DFT results

| Formula | Space group | Method | Result |
|---|---|---|---|
| ordered Cd0.5Zn0.5S | I-42d | GW (G0W0@r2SCAN) | calculated minimum direct band gap 2.88 eV; QP weight at the VBM 0.77; quasiparticle residue at the bottom of the conduction band 0.81; calculated band gap with SOC 2.87 eV; calculated minimum direct band gap with spin-orbit coupling 2.87 eV |
| Li4N2Sr | I4_1/amd | HSE06 | calculated minimum direct band gap 2.08 eV; calculated band gap with SOC 1.83 eV |